Y₇V₈MoO₃₂ (C2)
functional: r2SCANh
remark: the magnetic order is undecided
M_tot: 1.00 μB per formula unit

FeIr₄Ge₃ (P4/mmm)
functional: DFT-PBEsol
remark: another spin order may be lower
net moment per formula unit: 3.21 μB

rutile VO₂ (P4₂/mnm)
functional: AM05
total spin moment: 0.98 μB/formula unit

Y2FeAl6 (Fm-3m)
functional: DFT (LDA)
remark: doubtful
net moment: 0.00 μB/formula unit

VW (P4/nmm)
functional: DFT-PBE
magnetic moment: 0.00 μB/formula unit

MnSe2 (Pa-3)
functional: DFT-PBE
remark: not the ground state
total magnetic moment: 1.03 μB/formula unit

CNSeCl (Pnma)
functional: PBE+D3
total magnetic moment: 0.00 μB per formula unit

Ba2Eu2Cu2Ti2O11 (P4/mmm)
functional: DFT (r2SCAN)
remark: the magnetic order is undecided
magnetic moment per formula unit: 11.83 μB

ScTe₃ (P3m1)
functional: r2SCAN+D4
total spin moment: 0.00 μB per formula unit

Na₂MoOF₅ (I4mm)
functional: DFT-PBEsol
remark: another spin order may be lower
magnetic moment: 1.00 μB/formula unit

Ir₂Co₄AlGa₅ (I4/mmm)
functional: hybrid DFT (HSE06)
remark: another spin order may be lower
net moment per formula unit: 4.18 μB

Li4GeSi (R3m)
functional: DFT (r2SCAN)
magnetic moment per formula unit: 0.00 μB